compound; symmetry; method; mixing enthalpy with respect to Fm-3m SrCl2 and Fm-3m SrBr2 [meV atom⁻¹]
SrBrCl; F-43m; LDA; 17.44